Calculated properties

* Mo2CoP3 in R-3m: a learned potential, which relaxed it where DFT didn't volume, as a learned potential alone relaxes it 13.58 Å³ per atom, formation energy, as a learned potential alone relaxes it -0.493 eV per atom, energy above rivals, as a learned potential alone relaxes it 160 meV per atom
* AuKSi in Pnma: a learned potential, which relaxed it where DFT didn't volume, as a learned potential alone relaxes it 27.51 Å³ per atom, formation energy, as a learned potential alone relaxes it -0.003 eV per atom, energy above rivals, as a learned potential alone relaxes it 167 meV per atom
* Fe2LiSbO6 in Fdd2: the learned potential PET-OMATPES, at its own relaxed structure and not DFT's volume, as a learned potential alone relaxes it 10.79 Å³ per atom, formation energy, as a learned potential alone relaxes it -1.629 eV per atom, energy above rivals, as a learned potential alone relaxes it 91 meV per atom
* PH5ClF3 in P2_1/m: the learned potential PET-MAD, at its own relaxed structure and not DFT's volume, as a learned potential alone relaxes it 11.72 Å³ per atom, formation energy, as a learned potential alone relaxes it -1.108 eV per atom, energy above rivals, as a learned potential alone relaxes it 44 meV per atom
* Tc5CoRuGe in Pmm2: a learned potential, which relaxed it where DFT didn't volume, as a learned potential alone relaxes it 13.54 Å³ per atom, formation energy, as a learned potential alone relaxes it -0.028 eV per atom, energy above rivals, as a learned potential alone relaxes it 67 meV per atom
* Gd6PdZn2 in Immm: a learned potential, which relaxed it where DFT didn't volume, as a learned potential alone relaxes it 26.14 Å³ per atom, formation energy, as a learned potential alone relaxes it -0.301 eV per atom, energy above rivals, as a learned potential alone relaxes it 49 meV per atom
* ZrRuH in P4/mmm: a learned potential, which relaxed it where DFT didn't volume, as a learned potential alone relaxes it 12.23 Å³ per atom, formation energy, as a learned potential alone relaxes it -0.446 eV per atom, energy above rivals, as a learned potential alone relaxes it 96 meV per atom